Simulation summary

| Formula | Symmetry | Method | r2SCAN (∂p/∂T)_V at room temperature [MPa/K] | r2SCAN adiabatic barocaloric coefficient dT/dp at room temperature [K/GPa] |
|---|---|---|---|---|
| SrS3 | P-421m | r²SCAN | 2.87 | 12.5 |